Simulation summary

PdAu₂Cl₄ (#87)
functional: r2SCAN+rVV10
formation energy per atom: -0.40 eV atom⁻¹

InIr₃S₆ (#146)
functional: DFT (r2SCAN)
formation energy per atom: -0.52 eV atom⁻¹

K₄Nb₃SbO₁₂ (#166)
functional: DFT (r2SCAN)
formation energy per atom: -2.52 eV atom⁻¹

YTh₅C₄ (#164), spin polarization neglected
functional: DFT (r2SCAN)
formation energy per atom: -0.31 eV atom⁻¹

RbTi₂SbO₆ (#38)
functional: DFT (LDA)
formation energy per atom: -2.73 eV atom⁻¹

CuAl₂O₄ (copper aluminate) (#2)
functional: DFT (r2SCAN)
formation energy per atom: -2.47 eV atom⁻¹
observed: CuAl2O4 (Fd-3m): formation enthalpy = -1823 kJ/mol (298 K)

Bi₂Te₃ (bismuth telluride) (#160)
functional: rev-vdW-DF2
formation energy per atom: -0.22 eV atom⁻¹
observed: Bi2Te3 (hexagonal, R-3m): formation enthalpy = -78.7 kJ/mol, or -0.163 eV/atom (298 K)

Pt₂In₅ (#63)
functional: DFT (PBE)
formation energy per atom: -0.38 eV atom⁻¹

NiMo (#221)
functional: SevenNet-0 (machine-learned potential)
formation energy per atom: 0.05 eV atom⁻¹

Ga2AlAs2Sb (I-4m2)
functional: PET-OMAD-S (machine-learned potential)
formation energy per atom: -0.27 eV atom⁻¹

HfTiNbN₃ (#107)
functional: DFT (r2SCAN)
formation energy per atom: -1.72 eV atom⁻¹

FeScF₆ (#148)
functional: DFT (r2SCAN)
formation energy per atom: -3.43 eV atom⁻¹

Nb₂WO₆(SeO₃)₂ (#5)
functional: HSE06+D3
formation energy per atom: -1.81 eV atom⁻¹

Ca₂H₃Br (#164)
functional: r2SCANh
formation energy per atom: -1.10 eV atom⁻¹

orthorhombic perovskite NaCoF₃
functional: r2SCAN+U
formation energy per atom: -2.63 eV atom⁻¹

LiIr₂Sn (#225)
functional: DFT (PBEsol)
formation energy per atom: -0.24 eV atom⁻¹